First-principles data

cesium lead bromide in No. 63 / HSE06 / distance from lead to the furthest atom in its first coordination sphere 3.075 Å